First-principles data

HSE06 gives HgLi2Se4Si [#82] a unit cell volume of 390.3 Å³ and a number of atoms in the cell of 16.
r2SCAN+rVV10 predicts that HfSSe [#186] has a unit cell volume (Z = 2) of 144.0 Å³.
TM gives Pt [P63/mmc] a unit cell volume (4 atoms) of 60.35 Å³ and a volume per atom of 15.09 Å³.
HSE06 gives BeHg3Se3Te [#38] a unit cell volume (Z = 2) of 440.4 Å³.
r2SCAN predicts that V4Rh16Zn19Ge [Pm] has a unit cell volume (Z = 1) of 536.4 Å³.
r2SCAN gives GeTi5 [#65] a unit cell volume of 197.3 Å³ and a number of formula units Z of 2.
r2SCAN gives C2GaMgV4 [#187] a unit cell volume of 99.84 Å³ and a number of atoms in the cell of 8.
PET-OMat-S+D3(BJ) (machine-learned potential) predicts that HfO8Ti3 [#115] has a unit cell volume of 122.0 Å³ and a number of formula units Z of 1.
PET-MAD-S 1.6+D3(BJ) (machine-learned potential) gives FrKNaSb [#164] a unit cell volume (Z = 2) of 338.7 Å³ and a volume per atom of 42.34 Å³.
CHGNet 0.3.0 (machine-learned potential) predicts that BNiTa [#63] has a unit cell volume (12 atoms) of 134.9 Å³.
PBE predicts that NiAs-type BiRh [#194] has a unit cell volume of 89.49 Å³, a number of formula units Z of 2 and a volume per atom of 22.37 Å³.
r2SCAN gives InPd2Sr [#51] a unit cell volume of 182.6 Å³ and a number of formula units Z of 2.
PBEsol gives Li6MnO4 [#186] a unit cell volume (22 atoms) of 203.9 Å³.
r2SCAN gives C3O9Pb2Sr [#5] a unit cell volume (Z = 2) of 428.6 Å³.
CHGNet 0.3.0+D3(BJ) (machine-learned potential) predicts that Bi2O4Sr [#166] has a unit cell volume (hexagonal axes) of 387.3 Å³, a number of atoms in the cell of 21 and a volume per atom of 18.44 Å³.
PET-MAD-S 1.6 (machine-learned potential) predicts that CdBe4S4Se [R3m] has a unit cell volume (hexagonal axes) of 502.7 Å³ and a number of formula units Z of 3.